Computed values

YSi₂(101̄0) [P6/mmm]/CoAsS(010) [Pca2₁] interface; r²SCAN+rVV10; shortest interfacial contact distance 2.28 Å; interface dipole potential -0.70 eV
CaMgZn (Cmcm); DFT-r2SCAN; worst-axis resistivity scaling figure of merit ρ_0 × λ 14.0 ×10⁻¹⁶ Ω m²
antiperovskite Ti₃TlC; DFT-r2SCAN; volume dependence of the magnetic moment, ∂ln m/∂ln V 3.31; B 154 GPa
ScInO3 (R-3); DFT-r2SCAN; low-frequency dielectric constant 14.9
BaRhAuP (P4/nmm); DFT-r2SCAN; Ba 5d projected DOS at the Fermi level (states/eV per Ba atom) 0.54; Rh 4d projected DOS at the Fermi level (states/eV per Rh atom) 0.60; Au 5d projected DOS at the Fermi level (states/eV per Au atom) 0.049; P 3p projected DOS at the Fermi level (states/eV per P atom) 0.36
KNdPdO₃ (C2/m); DFT-r2SCAN; DOS effective mass m_d* of the conduction band 2.6 m_e; effective density of states in the conduction band at room temperature 1.1e+20 per cm³; energy distance from the lowest conduction band to the next 0.10 eV; effective hole mass 3.0 m_e; effective hole mass for density of states calculations 8.8 m_e; effective density of states in the valence band at room temperature 6.5e+20 per cm³
Ga3In4BN8 (P3m1); PBE0; calculated minimum direct band gap 1.888 eV
InPF₆ (R3̄m); DFT-r2SCAN; electron Fröhlich coupling constant 10.3; hole Fröhlich coupling constant 16.5; mean longitudinal optical phonon energy 21 meV
ZnSnF₆ (zinc hexafluorostannate) (R3̄), fluorine-site oxygen (OF); r²SCAN with HSE06 band edges; full width at half maximum of the emission band at room temperature for hole capture at charge -1 0.75 eV
K₃B₃O₄(OH)₄·2H₂O (Cmc2₁); DFT-r2SCAN; phonon frequency ω of the mode with the highest Raman intensity 3270 cm⁻¹; area % of the strongest Raman peak 25; Raman scattering efficiency of the most intense mode 45 ×10⁻⁹ per cm per sr; summed Raman efficiency ΣS_i (all peaks) 180 ×10⁻⁹ per cm per sr; average high-frequency dielectric constant ε_∞ 2.32
NaTl2IrF6 (Fm-3m); r²SCAN shifted to the HSE06 gap + spin-orbit coupling; zero-frequency electronic refractive index 1.79; high-frequency dielectric constant ε_∞ 3.19; refractive index at a wavelength of 589 nm 1.82; Abbe number V_d 37; direct absorption edge (α = 1 μm⁻¹) 3.96 eV; calculated onset–gap separation (E_onset − E_gap) 0.82 eV
Ni₄Zn (I4/m); DFT-r2SCAN; net spin moment 0.43 μ_B/atom